Crystal  Symmetry  Method  Result
orthorhombic Ti2 Zn1  Cmcm  r2SCAN  electrons per atom (filled shells, Ti 3d) 3.1; band centre from the Fermi level (filled shells, Ti 3d) -1.35 eV; electrons per atom (filled shells, Zn 3d) 9.9; band centre from the Fermi level (filled shells, Zn 3d) -7.33 eV
cubic Hf1 Mn1 Ru2  Fm-3m  r2SCAN  electrons per atom (filled shells, Hf 5d) 2.9; band centre from the Fermi level (filled shells, Hf 5d) -2.86 eV; electrons per atom (filled shells, Mn 3d) 5.5; band centre from the Fermi level (filled shells, Mn 3d) -2.81 eV; electrons per atom (filled shells, Ru 4d) 7.5; band centre from the Fermi level (filled shells, Ru 4d) -2.34 eV
tetragonal Mn5 Sc1 Ta4  P4/mmm  r2SCAN  electrons per atom (filled shells, Sc 3d) 2.0; band centre from the Fermi level (filled shells, Sc 3d) -1.31 eV; electrons per atom (filled shells, Ta 5d) 4.0; band centre from the Fermi level (filled shells, Ta 5d) -2.85 eV; electrons per atom (filled shells, Mn 3d) 5.8; band centre from the Fermi level (filled shells, Mn 3d) -2.27 eV
tetragonal Au2 Si1 Sr1 Zn1  I-4m2  r2SCAN  electrons per atom (filled shells, Au 5d) 9.7; band centre from the Fermi level (filled shells, Au 5d) -5.20 eV; electrons per atom (filled shells, Zn 3d) 10; band centre from the Fermi level (filled shells, Zn 3d) -7.78 eV; electrons per atom (filled shells, Si 3p) 3.5; band centre from the Fermi level (filled shells, Si 3p) -3.27 eV
orthorhombic indium(I) fluoride (InF)  Aem2  r²SCAN+rVV10  electrons per atom (filled shells, In 5s) 1.5; band centre from the valence band top (filled shells, In 5s) -2.59 eV; electrons per atom (filled shells, In 5p) 0.8; band centre from the valence band top (filled shells, In 5p) -3.80 eV; electrons per atom (filled shells, F 2p) 5.6; band centre from the valence band top (filled shells, F 2p) -5.21 eV
MoCoGa  I4mm  r2SCAN  electrons per atom (filled shells, Mo 4d) 5.3; band centre from the Fermi level (filled shells, Mo 4d) -2.69 eV; electrons per atom (filled shells, Co 3d) 7.9; band centre from the Fermi level (filled shells, Co 3d) -2.19 eV; electrons per atom (filled shells, Ga 4s) 1.0; band centre from the Fermi level (filled shells, Ga 4s) -7.62 eV
monoclinic bismuth indate (BiInO3)  C2/c  r2SCAN  electrons per atom (filled shells, Bi 6s) 1.7; band centre from the valence band top (filled shells, Bi 6s) -8.01 eV; electrons per atom (filled shells, Bi 6p) 1.4; band centre from the valence band top (filled shells, Bi 6p) -2.91 eV; electrons per atom (filled shells, In 5s) 0.6; band centre from the valence band top (filled shells, In 5s) -4.87 eV
tetragonal Ag1 Nb1 Zn2  P4/mmm  r2SCAN  electrons per atom (filled shells, Nb 4d) 4.8; band centre from the Fermi level (filled shells, Nb 4d) -1.99 eV; electrons per atom (filled shells, Ag 4d) 9.9; band centre from the Fermi level (filled shells, Ag 4d) -5.26 eV; electrons per atom (filled shells, Zn 3d) 10; band centre from the Fermi level (filled shells, Zn 3d) -7.52 eV
triclinic C14H10N6  P-1  r²SCAN+rVV10  electrons per atom (filled shells, C 2p) 2.8; band centre from the valence band top (filled shells, C 2p) -4.79 eV; electrons per atom (filled shells, H 1s) 0.7; band centre from the valence band top (filled shells, H 1s) -5.61 eV; electrons per atom (filled shells, N 2p) 3.3; band centre from the valence band top (filled shells, N 2p) -3.90 eV
CaLaCuGe  F-43m  r2SCAN  electrons per atom (filled shells, La 5d) 2.4; band centre from the Fermi level (filled shells, La 5d) -2.45 eV; electrons per atom (filled shells, La 4f) 0.2; band centre from the Fermi level (filled shells, La 4f) -1.50 eV; electrons per atom (filled shells, Cu 3d) 9.8; band centre from the Fermi level (filled shells, Cu 3d) -2.97 eV
CsPuCl4  P21/c  r²SCAN+U  electrons per atom (filled shells, Cs 5p) 6.0; band centre from the valence band top (filled shells, Cs 5p) -7.47 eV; electrons per atom (filled shells, Pu 6d) 1.7; electrons per atom (filled shells, Pu 5f) 5.2; band centre from the valence band top (filled shells, Pu 5f) -0.58 eV; electrons per atom (filled shells, Cl 3p) 5.5
orthorhombic Li1 P1 S4 Tl2  Fddd  r²SCAN+rVV10  electrons per atom (filled shells, Tl 6s) 1.9; band centre from the valence band top (filled shells, Tl 6s) -4.12 eV; electrons per atom (filled shells, Tl 6p) 0.8; electrons per atom (filled shells, P 3p) 2.8; electrons per atom (filled shells, S 3p) 4.6; band centre from the valence band top (filled shells, S 3p) -2.09 eV
tetragonal Cu3 La2 Rh1 Sn4  P-4m2  r2SCAN  electrons per atom (filled shells, La 5d) 2.2; band centre from the Fermi level (filled shells, La 5d) -2.29 eV; electrons per atom (filled shells, La 4f) 0.2; band centre from the Fermi level (filled shells, La 4f) -1.65 eV; electrons per atom (filled shells, Rh 4d) 8.5; band centre from the Fermi level (filled shells, Rh 4d) -2.20 eV
orthorhombic Hf3 N2 Ta1  Cmcm  r2SCAN  electrons per atom (filled shells, Hf 5d) 2.8; band centre from the Fermi level (filled shells, Hf 5d) -2.72 eV; electrons per atom (filled shells, Ta 5d) 3.7; band centre from the Fermi level (filled shells, Ta 5d) -2.71 eV; electrons per atom (filled shells, N 2p) 4.0; band centre from the Fermi level (filled shells, N 2p) -5.81 eV
rhombohedral Gd1 O13 Pb4 Sb3  R3m  r2SCAN  electrons per atom (filled shells, Pb 6s) 1.8; band centre from the valence band top (filled shells, Pb 6s) -5.51 eV; electrons per atom (filled shells, Pb 6p) 1.0; band centre from the valence band top (filled shells, Pb 6p) -2.91 eV; electrons per atom (filled shells, Gd 5d) 1.2; band centre from the valence band top (filled shells, Gd 5d) -3.05 eV
orthorhombic Cs1 Li1 S3 U1  Cmcm  r²SCAN+rVV10  electrons per atom (filled shells, Cs 5p) 6.0; band centre from the valence band top (filled shells, Cs 5p) -8.53 eV; electrons per atom (filled shells, U 6d) 2.4; electrons per atom (filled shells, U 5f) 2.9; band centre from the valence band top (filled shells, U 5f) -0.78 eV; electrons per atom (filled shells, S 3p) 4.7
cubic Rh1 Ru1 Sc1 Si1  F-43m  r2SCAN  electrons per atom (filled shells, Si 3p) 2.8; band centre from the Fermi level (filled shells, Si 3p) -4.71 eV
triclinic Al1 Mg2 Si2  P-1  r2SCAN  electrons per atom (filled shells, Al 3p) 2.3; band centre from the Fermi level (filled shells, Al 3p) -5.01 eV; electrons per atom (filled shells, Si 3p) 3.6; band centre from the Fermi level (filled shells, Si 3p) -3.69 eV
monoclinic Ag3Co(NH3)2(CN)6  C2/c  r²SCAN+rVV10  electrons per atom (filled shells, Ag 4d) 9.8; band centre from the valence band top (filled shells, Ag 4d) -2.30 eV; electrons per atom (filled shells, Co 3d) 7.6; band centre from the valence band top (filled shells, Co 3d) -3.09 eV; electrons per atom (filled shells, C 2p) 2.5; band centre from the valence band top (filled shells, C 2p) -4.29 eV
trigonal Cs1 O8 W2 Y1  P-3m1  r2SCAN  electrons per atom (filled shells, O 2p) 4.8; band centre from the valence band top (filled shells, O 2p) -1.61 eV
monoclinic Ag1 Cu2 F8 Pd1  C2/m  r²SCAN+U  electrons per atom (filled shells, F 2p) 5.7; band centre from the Fermi level (filled shells, F 2p) -4.17 eV
cubic Ca3 Ge4 Ni4  I-43m  r2SCAN  electrons per atom (filled shells, Ni 3d) 8.9; band centre from the Fermi level (filled shells, Ni 3d) -2.22 eV; electrons per atom (filled shells, Ge 4s) 1.6; band centre from the Fermi level (filled shells, Ge 4s) -9.05 eV; electrons per atom (filled shells, Ge 4p) 3.5; band centre from the Fermi level (filled shells, Ge 4p) -3.06 eV
orthorhombic As2 Ba2 Zn1  Cmc21  r²SCAN+rVV10  electrons per atom (filled shells, Ba 5p) 6.0; band centre from the valence band top (filled shells, Ba 5p) -13.44 eV; electrons per atom (filled shells, Zn 3d) 10; band centre from the valence band top (filled shells, Zn 3d) -7.31 eV; electrons per atom (filled shells, As 4s) 1.8; band centre from the valence band top (filled shells, As 4s) -9.99 eV
orthorhombic Nb5 Ru6 Sn1  Immm  r2SCAN  electrons per atom (filled shells, Nb 4d) 4.0; band centre from the Fermi level (filled shells, Nb 4d) -2.93 eV; electrons per atom (filled shells, Ru 4d) 7.3; band centre from the Fermi level (filled shells, Ru 4d) -2.89 eV; electrons per atom (filled shells, Sn 5s) 1.2; band centre from the Fermi level (filled shells, Sn 5s) -9.02 eV
ScRuB2  Pnma  r2SCAN  electrons per atom (filled shells, Sc 3d) 1.8; band centre from the Fermi level (filled shells, Sc 3d) -2.45 eV; electrons per atom (filled shells, Ru 4d) 7.1; band centre from the Fermi level (filled shells, Ru 4d) -3.16 eV; electrons per atom (filled shells, B 2p) 2.6; band centre from the Fermi level (filled shells, B 2p) -4.27 eV
rhombohedral O24 P6 Sn2 Ti3 V1  R3  r²SCAN+U  electrons per atom (filled shells, Ti 3d) 1.9; band centre from the valence band top (filled shells, Ti 3d) -5.63 eV; electrons per atom (filled shells, Sn 5s) 1.8; band centre from the valence band top (filled shells, Sn 5s) -5.27 eV; electrons per atom (filled shells, Sn 5p) 0.9; band centre from the valence band top (filled shells, Sn 5p) -5.27 eV
rhombohedral Ac1 Al1 Cu2  R-3m  r2SCAN  electrons per atom (filled shells, Ac 6d) 2.3; band centre from the Fermi level (filled shells, Ac 6d) -2.28 eV; electrons per atom (filled shells, Ac 5f) 0.4; band centre from the Fermi level (filled shells, Ac 5f) -2.69 eV; electrons per atom (filled shells, Cu 3d) 9.7; band centre from the Fermi level (filled shells, Cu 3d) -3.44 eV
orthorhombic Al6 Cu6 In1  Immm  r2SCAN  electrons per atom (filled shells, Al 3p) 2.4; band centre from the Fermi level (filled shells, Al 3p) -4.24 eV
CuGaCr4S8  F-43m  r2SCAN  electrons per atom (filled shells, Cu 3d) 9.7; band centre from the valence band top (filled shells, Cu 3d) -1.56 eV; electrons per atom (filled shells, Ga 4s) 1.0; band centre from the valence band top (filled shells, Ga 4s) -8.55 eV; electrons per atom (filled shells, Ga 4p) 1.6; electrons per atom (filled shells, Cr 3d) 4.7
ThIn  Pbcm  r2SCAN  electrons per atom (filled shells, Th 6d) 2.9; band centre from the Fermi level (filled shells, Th 6d) -1.57 eV; electrons per atom (filled shells, Th 5f) 0.3; band centre from the Fermi level (filled shells, Th 5f) -0.98 eV; electrons per atom (filled shells, In 5s) 1.1; band centre from the Fermi level (filled shells, In 5s) -5.38 eV
tetragonal As1 Mn1 Nd1 O1  P4/nmm  r2SCAN  electrons per atom (filled shells, Nd 5d) 1.4; band centre from the valence band top (filled shells, Nd 5d) -4.08 eV; electrons per atom (filled shells, Mn 3d) 5.5; band centre from the valence band top (filled shells, Mn 3d) -2.98 eV; electrons per atom (filled shells, As 4s) 1.7; band centre from the valence band top (filled shells, As 4s) -10.90 eV
monoclinic Sc2 Si4 W3  P21/c  r2SCAN  electrons per atom (filled shells, Sc 3d) 2.0; band centre from the Fermi level (filled shells, Sc 3d) -2.68 eV; electrons per atom (filled shells, W 5d) 5.3; band centre from the Fermi level (filled shells, W 5d) -3.14 eV; electrons per atom (filled shells, Si 3p) 2.9; band centre from the Fermi level (filled shells, Si 3p) -4.24 eV